* intermetallic BaPd2Zn9 (space group I41/amd): r²SCAN Ba 5d PDOS at EF (states/eV/Ba atom) 1.23, Pd 4d PDOS at EF (states/eV/Pd atom) 0.23, Zn 3d PDOS at EF (states/eV/Zn atom) 0.009
* Ni6AlB2 (space group Immm): r²SCAN Ni 3d PDOS at EF (states/eV/Ni atom) 0.46, Al 3p PDOS at EF (states/eV/Al atom) 0.18, B 2p PDOS at EF (states/eV/B atom) 0.21
* intermetallic Y3PdAu2In3 (space group P-62m): r²SCAN Y 4d PDOS at EF (states/eV/Y atom) 0.62, Pd 4d PDOS at EF (states/eV/Pd atom) 0.13, Au 5d PDOS at EF (states/eV/Au atom) 0.060, In 5s PDOS at EF (states/eV/In atom) 0.029, In 5p PDOS at EF (states/eV/In atom) 0.38
* Sn6Sb2AsTe3 (space group C2/m): r2SCAN+rVV10 Te 5s PDOS at EF (states/eV/Te atom) 0.019, Te 5p PDOS at EF (states/eV/Te atom) 0.56
* BiIrS2 (space group R-3m): r²SCAN Bi 6s PDOS at EF (states/eV/Bi atom) 0.032, Bi 6p PDOS at EF (states/eV/Bi atom) 0.42, Ir 5d PDOS at EF (states/eV/Ir atom) 0.091, S 3p PDOS at EF (states/eV/S atom) 0.044
* intermetallic CoZn5 (space group Cmmm): r²SCAN Co 3d PDOS at EF (states/eV/Co atom) 0.64, Zn 3d PDOS at EF (states/eV/Zn atom) 0.006
* intermetallic VCr2Ir3 (space group Cmmm): r²SCAN V 3d PDOS at EF (states/eV/V atom) 0.70, Cr 3d PDOS at EF (states/eV/Cr atom) 0.61, Ir 5d PDOS at EF (states/eV/Ir atom) 0.44
* disilicon tritelluride (space group P-31m): r2SCAN+rVV10 Si 3p PDOS at EF (states/eV/Si atom) 0.074, Te 5s PDOS at EF (states/eV/Te atom) 0.009, Te 5p PDOS at EF (states/eV/Te atom) 0.43
* Zr2Pt2Al (space group P4/mbm): r²SCAN Zr 4d PDOS at EF (states/eV/Zr atom) 0.73, Pt 5d PDOS at EF (states/eV/Pt atom) 0.18, Al 3p PDOS at EF (states/eV/Al atom) 0.36
* MgCuAl3 (space group P21/m): r²SCAN Cu 3d PDOS at EF (states/eV/Cu atom) 0.077, Al 3p PDOS at EF (states/eV/Al atom) 0.25
* intermetallic LiPd6Pt (space group Fm-3m): r²SCAN Pd 4d PDOS at EF (states/eV/Pd atom) 1.38, Pt 5d PDOS at EF (states/eV/Pt atom) 1.68
* cobalt beryllium germanide Co2BeGe (space group Fm-3m): r²SCAN Co 3d PDOS at EF (states/eV/Co atom) 0.44, Ge 4s PDOS at EF (states/eV/Ge atom) 0.008, Ge 4p PDOS at EF (states/eV/Ge atom) 0.11
* Pt3Bi2Sb (space group Cmcm): r²SCAN Pt 5d PDOS at EF (states/eV/Pt atom) 0.31, Bi 6s PDOS at EF (states/eV/Bi atom) 0.057, Bi 6p PDOS at EF (states/eV/Bi atom) 0.47, Sb 5s PDOS at EF (states/eV/Sb atom) 0.059, Sb 5p PDOS at EF (states/eV/Sb atom) 0.43
* Cu5ZnGe (space group Cmmm): r²SCAN Cu 3d PDOS at EF (states/eV/Cu atom) 0.097, Zn 3d PDOS at EF (states/eV/Zn atom) 0.006, Ge 4s PDOS at EF (states/eV/Ge atom) 0.041, Ge 4p PDOS at EF (states/eV/Ge atom) 0.57
* intermetallic MnPt6Zn (space group P4/mmm): r²SCAN Mn 3d PDOS at EF (states/eV/Mn atom) 0.21, Pt 5d PDOS at EF (states/eV/Pt atom) 0.82, Zn 3d PDOS at EF (states/eV/Zn atom) 0.009
* HfTiCSe (space group P-6m2): r²SCAN Hf 5d PDOS at EF (states/eV/Hf atom) 0.27, Ti 3d PDOS at EF (states/eV/Ti atom) 0.56, C 2p PDOS at EF (states/eV/C atom) 0.027, Se 4p PDOS at EF (states/eV/Se atom) 0.028
* strontium rhodium antimonide SrRh5Sb3 (space group Cmcm): r²SCAN Sr 4d PDOS at EF (states/eV/Sr atom) 0.19, Rh 4d PDOS at EF (states/eV/Rh atom) 0.57, Sb 5s PDOS at EF (states/eV/Sb atom) 0.023, Sb 5p PDOS at EF (states/eV/Sb atom) 0.30
* intermetallic YSc2Ga6 (space group P6/mmm): r²SCAN Y 4d PDOS at EF (states/eV/Y atom) 0.54, Sc 3d PDOS at EF (states/eV/Sc atom) 0.70, Ga 4s PDOS at EF (states/eV/Ga atom) 0.020, Ga 4p PDOS at EF (states/eV/Ga atom) 0.18
* ordered Hf0.8Ti0.2Rh (space group P4/mmm): r²SCAN Hf 5d PDOS at EF (states/eV/Hf atom) 0.74, Ti 3d PDOS at EF (states/eV/Ti atom) 1.34, Rh 4d PDOS at EF (states/eV/Rh atom) 0.67
* intermetallic TaV2Al (space group P4/mmm): r²SCAN Ta 5d PDOS at EF (states/eV/Ta atom) 0.37, V 3d PDOS at EF (states/eV/V atom) 0.22, Al 3p PDOS at EF (states/eV/Al atom) 0.020
* intermetallic YSn2 (space group Cmmm): r²SCAN Y 4d PDOS at EF (states/eV/Y atom) 0.42, Sn 5s PDOS at EF (states/eV/Sn atom) 0.034, Sn 5p PDOS at EF (states/eV/Sn atom) 0.29
* Pt8Ge2B (space group C2/m): r²SCAN Pt 5d PDOS at EF (states/eV/Pt atom) 0.36, Ge 4s PDOS at EF (states/eV/Ge atom) 0.042, Ge 4p PDOS at EF (states/eV/Ge atom) 0.16, B 2p PDOS at EF (states/eV/B atom) 0.084
* intermetallic Zr2NiZn16 (space group R3m): r²SCAN Zr 4d PDOS at EF (states/eV/Zr atom) 1.08, Ni 3d PDOS at EF (states/eV/Ni atom) 0.63, Zn 3d PDOS at EF (states/eV/Zn atom) 0.007
* intermetallic Dy11Ni4In9 (space group Cmmm): r²SCAN Dy 5d PDOS at EF (states/eV/Dy atom) 0.65, Ni 3d PDOS at EF (states/eV/Ni atom) 0.25, In 5s PDOS at EF (states/eV/In atom) 0.033, In 5p PDOS at EF (states/eV/In atom) 0.27